Mg2BeHgZn2Te6 in No. 5 by HSE12s -> cell volume (24 atoms) 724.9 Å³
Co2Ni2AsP in No. 74 by DFT (PBEsol) -> unit cell volume 274.2 Å³, number of formula units Z 4, volume per atom 11.42 Å³
Na3CuSeCl2 in No. 129 by r²SCAN+rVV10 -> volume of the unit cell (Z = 2) 286.2 Å³
RbFeF3 in No. 65 by r²SCAN+U -> volume of the unit cell (Z = 2) 145.2 Å³
BeZnSnSiAs4 in No. 82 by r²SCAN-L -> volume of the unit cell (16 atoms) 353.3 Å³
Pb2Sb2O7 in Imma by TM -> unit cell volume (44 atoms) 617.8 Å³
MgAg2SbS4 in I-42m by vdW-DF3-opt1 -> conventional cell volume (16 atoms) 385.7 Å³
La3Pd2O7 in No. 139 by CHGNet 0.3.0 (machine-learned potential) -> unit cell volume 339.5 Å³, number of atoms in the cell 24, volume per atom 14.15 Å³
CuGeP2 in No. 43 by SevenNet-0 (machine-learned potential) -> unit cell volume 621.1 Å³, number of atoms in the cell 32
TiZr3Pt4 in No. 47 by DFT (r2SCAN) -> unit cell volume 144.7 Å³, number of formula units Z 1
titanium monoaluminide (TiAl) in No. 187 by DFT (PBEsol) -> unit-cell volume (2 atoms) 32.40 Å³
YScO2(O2) in No. 8 by DFT (r2SCAN) -> unit cell volume (Z = 2) 140.8 Å³
SrCo6S8 in No. 148 by DFT (r2SCAN) -> volume of the conventional unit cell (hexagonal axes, Z = 3) 729.9 Å³
In2GaSb3 in No. 156 by PET-OMat-S (machine-learned potential) -> unit cell volume 206.5 Å³, number of atoms in the cell 6, volume per atom 34.42 Å³
UPtGe in R3m by DFT (r2SCAN) -> volume of the unit cell (hexagonal axes, 9 atoms) 202.9 Å³, volume per atom 22.54 Å³
VCoAg in Imm2 by DFT (PBE) (remark: doubtful) -> unit cell volume (6 atoms) 83.68 Å³
Na3AgC2O6 in No. 187 by MACE-MPA-0+D3(BJ) (machine-learned potential) -> cell volume V (Z = 1) 151.6 Å³
MgScNi in No. 123 by DFT (PBEsol) -> volume of the unit cell (6 atoms) 103.7 Å³
ZrTaC2 in No. 166 by DFT (r2SCAN) -> unit cell volume (hexagonal axes, Z = 3) 144.1 Å³
Be3ZnO3Se in No. 6 by AM05 -> unit cell volume 87.55 Å³, number of atoms in the cell 8
LaLi5 in No. 216 by hybrid DFT (HSE06) -> unit cell volume 559.6 Å³, number of atoms in the cell 24
Tl2HgSnSe4 in I-42m by DFT (PBE) -> unit cell volume (Z = 2) 480.3 Å³, volume per atom 30.02 Å³
cadmium orthoarsenate (Cd3(AsO4)2) in No. 2 by DFT (r2SCAN) -> unit cell volume (Z = 1) 174.5 Å³
KTaSeS in No. 186 by r²SCAN+rVV10 -> unit cell volume (Z = 2) 167.4 Å³, volume per atom 20.92 Å³